With DFT-r2SCAN, we obtain for orthorhombic Ca5SiAs2 in Cmcm, no. 63 a net spin moment of 0.00 μB per atom.